## Ag2Br6Ti (space group C2, monoclinic)
r2SCAN+rVV10 results
total magnetic moment: 0.00 μB/formula unit

## Hg2In(BC4N4)3(CN)4 (space group P3m1)
HSE06+D3 results
total magnetic moment: 0.00 μB/formula unit

## La2AlNiO6 (space group P4/mmm)
GGA-PBEsol results
total magnetic moment: 0.19 μB/formula unit

## AuO2Rb (space group Cmcm, orthorhombic)
GGA-PBE results
total magnetic moment: 0.00 μB/formula unit

## CrHf4N6Nb (space group Amm2, orthorhombic)
HSE06 hybrid DFT results
remark: another spin order may be lower
total magnetic moment: 3.96 μB/formula unit

## LiO6Pu2Rb3 (space group C2/m, monoclinic)
r2SCAN meta-GGA results
total magnetic moment: 8.00 μB/formula unit

## Co5Cu3Ni6Ru (space group P31m, trigonal)
GGA-PBEsol results
remark: another spin order may be lower
total magnetic moment: 10.17 μB/formula unit

## CoF4In (space group P-43m, cubic)
GGA-PBEsol results
remark: another spin order may be lower
total magnetic moment: 2.41 μB/formula unit

## MnO3Tc (space group P-1, triclinic)
r2SCAN+U results
total magnetic moment: 0.00 μB/formula unit

## Cl6Sn2Zn (space group C2/c, monoclinic)
r2SCAN meta-GGA results
total magnetic moment: 0.00 μB/formula unit

## Co(H2PO2)Cl·H2O (space group Pbca)
r2SCAN meta-GGA results
total magnetic moment: 0.00 μB/formula unit

## Br2Hg (space group P42/nmc, tetragonal)
HSE06+D3 results
total magnetic moment: 0.00 μB/formula unit

## ScZrN (space group P-6m2)
r2SCAN+rVV10 results
total magnetic moment: 0.00 μB/formula unit

## Ba3CaS4 (space group Cmmm)
r2SCAN+rVV10 results
total magnetic moment: 0.00 μB/formula unit

## MoO(OH) (space group R3m)
r2SCAN+U results
total magnetic moment: 0.00 μB/formula unit

## As2MnS4 (space group C2/m, monoclinic)
r2SCAN+rVV10 results
total magnetic moment: 0.00 μB/formula unit